## cubic LaCd3 in #225
PET-OMAD-S (machine-learned potential) results
volume of the conventional unit cell (Z = 4): 395.2 Å³
volume per atom: 24.70 Å³

## monoclinic Nb3WIr2Pt6 in #5
DFT-r2SCAN results
volume of the conventional unit cell: 373.0 Å³
number of formula units Z: 2
volume per atom: 15.54 Å³

## AlBiO3 in C2/m
MS1 results
volume of the conventional unit cell: 245.7 Å³
number of formula units Z: 4

## 1T-PtS2
HSE06+D3 results
volume of the conventional unit cell: 55.37 Å³
number of atoms in the cell: 3
volume per atom: 18.46 Å³

## Hg3ZnTe4 in Amm2
DFT-HSE06 results
volume of the conventional unit cell: 536.7 Å³
number of formula units Z: 2

## tetragonal RuNi2Pt2Pd in #123
PET-OMat-S (machine-learned potential) results
volume of the conventional unit cell (Z = 1): 82.23 Å³

## orthorhombic WVS4 in #59
rev-vdW-DF2 results
volume of the conventional unit cell: 209.8 Å³
number of atoms in the cell: 12

## monoclinic Cs3UBr6 in #14
r2SCAN+U results
volume of the conventional unit cell (Z = 2): 921.8 Å³

## monoclinic Zn3Sn3Se5Te in #12
DFT-PBEsol results
volume of the conventional unit cell (24 atoms): 556.3 Å³

## rhombohedral Ca2CuO2Cl in #166
DFT-r2SCAN results
volume of the conventional unit cell (hexagonal axes): 324.5 Å³
number of atoms in the cell: 18

## SnGe5C2 in Cmm2
DFT-PBEsol results
volume of the conventional unit cell: 287.7 Å³
number of formula units Z: 2
volume per atom: 17.98 Å³

## cubic KVN2 in #227
DFT-r2SCAN results
volume of the conventional unit cell: 552.6 Å³
number of formula units Z: 8
volume per atom: 17.27 Å³